Crystal & Space group & Method & Absorption cross section per unit volume of a small sphere in water from 400 to 700 nm [μm²/μm³] & Absorption cross section per unit volume of a small sphere in water from 700 to 1350 nm [μm²/μm³] \\
\hline
rhombohedral Sc$_4$Ru$_2$CuGa & R$\bar{3}$m, #166 & r2SCAN meta-GGA & 16 & 8.4 \\
Hf6RuRh5 & Cmmm & r2SCAN meta-GGA & 19 & 7.0 \\
monoclinic PdAgSb$_4$ & P2$_1$/c, #14 & r2SCAN meta-GGA & 11 & 3.4 \\
cubic Ce$_6$Mg$_{23}$As & Fm$\bar{3}$m, #225 & r2SCAN meta-GGA & 18 & 4.3 \\
monoclinic La$_8$CuIn$_2$ & C2/m, #12 & r2SCAN meta-GGA & 15 & 4.1 \\
tetragonal WMo$_2$PtN & P4/mmm, #123 & r2SCAN meta-GGA & 11 & 3.7 \\
monoclinic CaAg$_2$Sn$_2$ & C2/m, #12 & r2SCAN meta-GGA & 16 & 11 \\
tetragonal La$_2$Ni$_3$CuSn$_4$ & P$\bar{4}$m2, #115 & r2SCAN meta-GGA & 18 & 8.7 \\
tetragonal Y$_5$IrS$_4$ & I4/mmm, #139 & r2SCAN meta-GGA & 28 & 13 \\
ScMg8 & I4/mmm & r2SCAN meta-GGA & 9.8 & 2.7 \\
MnNi2Cu & I-4m2 & r2SCAN meta-GGA & 13 & 3.3 \\
rhombohedral Cs$_2$Na(CO$_3$)$_2$ & R$\bar{3}$m, #166 & r2SCAN meta-GGA & 2.1 & 4.7 \\
Sc3NiIr & Pmmn & r2SCAN meta-GGA & 15 & 5.9 \\
Hf2Ni2Cu & Immm & r2SCAN meta-GGA & 15 & 4.7 \\
trigonal Ag$_3$Zn$_7$Ga & P3m1, #156 & r2SCAN meta-GGA & 6.5 & 2.3 \\
cubic YCu$_6$O$_8$Br & Fm$\bar{3}$m, #225 & r2SCAN meta-GGA & 19 & 7.3 \\
orthorhombic La$_2$IrGe$_3$ & Pmm2, #25 & r2SCAN meta-GGA & 15 & 4.9 \\
hexagonal DyAgGe & P$\bar{6}$2m, #189 & r2SCAN meta-GGA & 11 & 3.8 \\
tetragonal Ta$_6$MnRu & I4/mmm, #139 & r2SCAN meta-GGA & 11 & 4.4 \\
SrIr2In3 & Cmcm & r2SCAN meta-GGA & 22 & 7.4 \\
tetragonal Ba$_2$Mg$_3$In$_5$ & P$\bar{4}$m2, #115 & r2SCAN meta-GGA & 15 & 5.4 \\
orthorhombic Cu$_5$As & Cmmm, #65 & r2SCAN meta-GGA & 20 & 4.3 \\
cubic Ru$_2$MoGa & Fm$\bar{3}$m, #225 & r2SCAN meta-GGA & 5.1 & 2.4 \\
orthorhombic VRu$_3$Si & Cmcm, #63 & r2SCAN meta-GGA & 7.1 & 2.5 \\